{"compound": "LiAlPI", "space_group": "R3m", "method": "PBEsol", "unit cell volume (hexagonal axes, 12 atoms) [Å³]": 313.6}
{"compound": "Mo2N", "space_group": "P-31m", "method": "r2SCAN", "volume of the unit cell (Z = 3) [Å³]": 109.7}
{"compound": "Pb2Cd(PO4)2", "space_group": "C2/c", "method": "r²SCAN+rVV10", "unit cell volume [Å³]": 675.0, "number of atoms in the cell": 52}
{"compound": "Ru2TiAl3", "space_group": "Amm2", "method": "PET-OMat-S (machine-learned potential)", "cell volume V [Å³]": 174.2, "number of formula units Z": 2, "volume per atom [Å³]": 14.52}
{"compound": "Sr₂CdO₃", "space_group": "Immm", "method": "AM05", "unit cell volume (12 atoms) [Å³]": 195.6, "volume per atom [Å³]": 16.30}
{"compound": "Ba₆CoSc₂Ta₃O₁₈", "space_group": "R3̄m", "method": "r²SCAN+rVV10", "unit cell volume (hexagonal axes) [Å³]": 1256, "number of formula units Z": 3}
{"compound": "CsGaS3", "space_group": "P21/c", "method": "r2SCAN", "volume of the conventional unit cell (Z = 4) [Å³]": 597.2}
{"compound": "ordered Hf₀.₅Ti₀.₅O₂", "space_group": "P2/c", "method": "PBE", "unit cell volume [Å³]": 155.2, "number of atoms in the cell": 12, "volume per atom [Å³]": 12.93}
{"compound": "HfTaBeSi", "space_group": "P21/m", "method": "r2SCAN", "unit cell volume [Å³]": 119.7, "number of formula units Z": 2}
{"compound": "hexagonal rhenium diboride", "method": "PBEsol", "cell volume V (6 atoms) [Å³]": 53.95, "volume per atom [Å³]": 8.991}
{"compound": "KScTe4", "space_group": "P4/nbm", "method": "PBEsol", "unit cell volume (12 atoms) [Å³]": 373.0, "volume per atom [Å³]": 31.08}
{"compound": "SrAgAuAl3", "space_group": "P63/mmc", "method": "HSE06", "unit-cell volume [Å³]": 241.5, "number of atoms in the cell": 12, "volume per atom [Å³]": 20.13}
{"compound": "CoB2Si12", "space_group": "Imma", "method": "PBE", "unit cell volume [Å³]": 904.2, "number of atoms in the cell": 60}
{"compound": "NiSnF₆", "space_group": "R3̄", "method": "r2SCAN", "unit cell volume (hexagonal axes, Z = 3) [Å³]": 308.6}
{"compound": "InAu₂SnBi", "space_group": "C2/m", "method": "MACE-MPA-0 (machine-learned potential)", "cell volume [Å³]": 522.5, "number of formula units Z": 4}
{"compound": "Fr₃RbAu₄", "space_group": "Pmmm", "method": "r2SCAN", "conventional cell volume (8 atoms) [Å³]": 315.3}